Simulation summary

Task: estimate the r2SCAN meta-GGA result for the intermetallic FeNi3(10-10) surface in P63/mmc (2 Ni termination above FeNi).
Answer: outward relaxation of surface Ni atoms relative to the slab center -0.11 Å

Task: estimate the optPBE-vdW result for the (100) surface of SrMgGe in Pnma (11.6 Å film) (remark: doubtful: it includes the strain energy of another functional's geometry).
Answer: surface energy per unit area 1.12 J/m^2

Q: What does r2SCAN meta-GGA give for Ni12SiB5 in Immm?
A: The elastic stiffness C11 is 392 GPa, the elastic stiffness C12 is 171 GPa, the elastic stiffness C13 is 191 GPa, the elastic stiffness C22 is 390 GPa, the elastic stiffness C23 is 169 GPa and the elastic stiffness C33 is 404 GPa.

Q: What does r2SCAN meta-GGA give for ScIr2Al in Fm-3m?
A: The bulk elastic modulus is 213 GPa.

Task: estimate the r²SCAN+rVV10 result for CuNiMnSe3 (copper nickel manganese selenide) in P21/m.
Answer: plasma energy 2.44 eV, square root of the mean-square Fermi velocity 3.14 ×10⁵ m/s, ρ0λ product 27.9 ×10⁻¹⁶ Ω m², lowest free-carrier plasma energy 1.39 eV, max. plasma freq. 3.57 eV and electrical resistivity times electron mean free path (ρ·λ) for transport along the best axis 13.7 ×10⁻¹⁶ Ω m²

Q: What does HSE06 hybrid DFT give for ordered Cd0.75Hg0.25Te in Pmm2?
A: The formation energy is -0.52 eV/atom.

Task: estimate the r²SCAN, against HSE06's band edges result for the Mg(Ge) defect in ordered BeSn0.5Ge0.5As2 in I-4.
Answer: acceptor level above the VBM 0.07 eV and depth of the deepest CTL from the closest band edge 0.28 eV

Q: What does r²SCAN+rVV10 with HSE06 band edges give for CaSb2O6(11-20) (P-31m) on an Al2O3(01-12) (R-3c) substrate?
A: The valence band offset of the film with respect to the substrate is -0.923 eV and the conduction band offset of the film with respect to the substrate is -4.31 eV.